Mn1 O4 V1 (No. 15) by r2SCAN+U → average volume per atom 12 Å³ per atom
MnFe (P4/nmm) by DFT (r2SCAN) → average volume per atom 13 Å³ per atom